First-principles data

Ca5SeS4 (C2/m, no. 12)
functional: r2SCAN
strongest infrared line wavenumber: 223 cm⁻¹
maximum IR mode intensity: 1175 km/mol
sum of IR intensities: 4190 km/mol
maximum polar LO phonon wavenumber: 338 cm⁻¹

KCuZrSe3 (potassium copper zirconium selenide) (Cmcm, no. 63)
functional: Boltzmann equation in the hybrid HSE06
coherence fraction κC/κL at room temperature (HSE06, BTE): 16.41 %
ratio of κL along the most conductive direction to that along the least conductive at room temperature (Boltzmann transport, HSE06): 4.42
lowest principal lattice thermal conductivity (LTC) at room temperature from an HSE06 phonon BTE calculation: 0.44 W/mK
average phonon linewidth as a percentage of frequency at room temperature from a BTE calculation at the HSE06 level: 5.31 %
Tr(κph)/3 at room temperature at the HSE06 level: 1.4 W/mK

Cs2CeBi2Se6 (cesium cerium bismuth selenide) (C2/m, no. 12)
functional: r²SCAN+rVV10
electric field gradient Vzz at Bi: -4.80 ×10²¹ V/m²
η of the EFG at Bi: 0.45
absolute value of the nuclear quadrupole coupling constant of bismuth: 49.0 MHz
highest-frequency Bi NQR line: 8.03 MHz

amorphous Hf56Al20Zr17Nb7 oxide
functional: r²SCAN+rVV10
remark: a learned potential made the glass; this method failed its lab check; its conductivities tend to be low
κAF at 100 K: 0.392 W/mK
κAF at 150 K: 0.555 W/mK
κAF at 200 K: 0.682 W/mK
κAF at 250 K: 0.775 W/mK
κAF at 400 K: 0.932 W/mK
κAF at 500 K: 0.981 W/mK